DFT results

According to r²SCAN, BiO2 (C2/c, monoclinic) (temperature: 300 K) has a third- to second-order force ratio F_3/F_2 in percent at classical thermal displacements of 15, a percentage contribution of four-phonon processes to the scattering of heat-carrying phonons of 9 and an off-diagonal contribution to lattice thermal conductivity in percent of 6. According to r²SCAN, Cd5Ga5N8Zr16 (R3m, rhombohedral) has a net magnetic moment μ of 0.00 Bohr magnetons per atom. According to r²SCAN and r²SCAN+rVV10, C6H4Cu2N4S2 (P21/c, monoclinic) has a clamped-ion dielectric permittivity ε(∞) of 4.11, a lattice contribution to the static dielectric constant of 0.60, a n of 2.03, a birefringence of 0.452, a reflectivity below the band gap of 0.115 and a high-frequency polarizability α_∞ of 27.9 Å³ per formula unit. At the Boltzmann equation in r²SCAN, with Hf's mass set to 91.2 level, HfO4Zr (P21/c, monoclinic) (temperature: 300, mass of: Hf, mass: 91.2) shows a directionally averaged κ_L at 300 K from the r2SCAN phonon BTE with one element's mass altered of 17.34 W/m·K, a maximum directional κ_L at 300 K from the r2SCAN phonon Boltzmann transport equation with one element's mass modified of 21.26 W/m·K, a smallest principal component of the lattice thermal conductivity tensor at 300 K from the Boltzmann transport equation with r²SCAN and a modified mass for one element of 15.17 W/m·K, a ratio of maximum to minimum directional lattice thermal conductivity at 300 K from the Boltzmann transport equation with r2SCAN and an altered atomic mass for one element of 1.40, a mean phonon thermal conductivity of the isotopically pure crystal at 300 K from the Boltzmann transport equation in r2SCAN, with the mass of one element altered of 17.50 W/m·K and an average frequency-normalised phonon broadening at 300 K from Boltzmann transport in r2SCAN with a modified mass for one element of 1.95 %. According to LDA, the (001) surface plane of NbPRu (Pnma, orthorhombic) (14.3 Å thick film) has a work function Φ of 4.04 eV. According to phonons alone in PBEsol, at 300 K, with spin-orbit coupling, CuPb3Zr5 (P63/mcm, hexagonal) has a resistivity due to phonon scattering at 300 K, calculated with spin-orbit interaction of 85.95 μΩ-cm and an electron mean free path λ at 300 K (with SOC) of 2.5 nm. At the r²SCAN level, alpha-CN2Sr (temperature: 300 K) shows a C_V/V of 1.74 MJ/(m³ K). According to SevenNet-l3i5 (machine-learned potential), Nb2SSeTi2 (Imma, orthorhombic) (remark: doubtful: it includes the strain energy of another functional's geometry) has an excess enthalpy over a mechanical mixture of P4/nmm TiNbSe and P4/nmm TiNbS of 10.07 meV/atom.